Simulation summary

r²SCAN+rVV10 gives monoclinic Tl3PaI2Cl6 (C2/m) a mean Bader atomic volume of thallium of 34.3 Å^3, a mean Bader atomic volume of protactinium of 17.7 Å^3, a mean Bader atomic volume of iodine of 53.8 Å^3 and a mean Bader atomic volume of chlorine of 31.8 Å^3.

DFT (r2SCAN) predicts that LaCuZnP2 (P3m1) has a mean Bader atomic volume of lanthanum of 20.9 Å^3, a mean Bader atomic volume of copper of 14.4 Å^3, a mean Bader atomic volume of zinc of 13.8 Å^3 and a mean Bader atomic volume of phosphorus of 23.8 Å^3.

DFT (r2SCAN) predicts that monoclinic Fe2Pd8Al (C2/m) has a mean Bader atomic volume of iron of 10.6 Å^3, a mean Bader atomic volume of palladium of 16.3 Å^3 and a mean Bader atomic volume of aluminum of 7.2 Å^3.

DFT (r2SCAN) predicts that monoclinic Ti7In5 (C2/m) has a mean Bader atomic volume of titanium of 15.0 Å^3 and a mean Bader atomic volume of indium of 25.1 Å^3.

DFT (r2SCAN) predicts that orthorhombic LiNb4O6 (Pmmm) has a mean Bader atomic volume of lithium of 3.5 Å^3, a mean Bader atomic volume of niobium of 12.3 Å^3 and a mean Bader atomic volume of oxygen of 14.2 Å^3.

DFT (r2SCAN) gives orthorhombic TaPt5 (Cmmm) a mean Bader atomic volume of tantalum of 11.4 Å^3 and a mean Bader atomic volume of platinum of 16.4 Å^3.

DFT (r2SCAN) predicts that tetragonal BiU3N4 (P4/mmm) has a mean Bader atomic volume of bismuth of 35.6 Å^3, a mean Bader atomic volume of uranium of 17.7 Å^3 and a mean Bader atomic volume of nitrogen of 11.8 Å^3.

r²SCAN+rVV10 predicts that monoclinic Rb3NpS4 (P2/c) has a mean Bader atomic volume of rubidium of 29.0 Å^3, a mean Bader atomic volume of neptunium of 18.7 Å^3 and a mean Bader atomic volume of sulfur of 35.0 Å^3.

r²SCAN+rVV10 predicts that tetragonal Ba6As3O2 (I4/mmm) has a mean Bader atomic volume of barium of 28.6 Å^3, a mean Bader atomic volume of arsenic of 48.2 Å^3 and a mean Bader atomic volume of oxygen of 17.6 Å^3.

DFT (r2SCAN) gives tetragonal Mg3CuGa12 (P4/mmm) a mean Bader atomic volume of magnesium of 6.2 Å^3, a mean Bader atomic volume of copper of 14.2 Å^3 and a mean Bader atomic volume of gallium of 20.2 Å^3.

r²SCAN+rVV10 gives rhombohedral Tl3Ce3US8 (R-3m) a mean Bader atomic volume of thallium of 32.0 Å^3, a mean Bader atomic volume of cerium of 20.6 Å^3, a mean Bader atomic volume of uranium of 19.7 Å^3 and a mean Bader atomic volume of sulfur of 31.8 Å^3.

DFT (r2SCAN) predicts that monoclinic Ba3InAl2O8 (C2/m) has a mean Bader atomic volume of barium of 23.5 Å^3, a mean Bader atomic volume of indium of 11.1 Å^3, a mean Bader atomic volume of aluminum of 3.5 Å^3 and a mean Bader atomic volume of oxygen of 15.6 Å^3.

DFT (r2SCAN) gives monoclinic La3NiSi3 (C2/m) a mean Bader atomic volume of lanthanum of 24.4 Å^3, a mean Bader atomic volume of nickel of 16.8 Å^3 and a mean Bader atomic volume of silicon of 23.9 Å^3.

r²SCAN+rVV10 gives monoclinic Na(NH3)I (P2_1/m) a mean Bader atomic volume of sodium of 10.3 Å^3, a mean Bader atomic volume of nitrogen of 19.7 Å^3, a mean Bader atomic volume of hydrogen of 4.6 Å^3 and a mean Bader atomic volume of iodine of 57.3 Å^3.

r²SCAN+rVV10 predicts that Gd2Sc2BI5 (C2/m) has a mean Bader atomic volume of gadolinium of 19.0 Å^3, a mean Bader atomic volume of scandium of 12.9 Å^3, a mean Bader atomic volume of boron of 24.4 Å^3 and a mean Bader atomic volume of iodine of 44.3 Å^3.

DFT (r2SCAN) gives Mg2AsPO7 (Cm) a mean Bader atomic volume of magnesium of 4.9 Å^3, a mean Bader atomic volume of arsenic of 6.8 Å^3, a mean Bader atomic volume of phosphorus of 2.7 Å^3 and a mean Bader atomic volume of oxygen of 14.8 Å^3.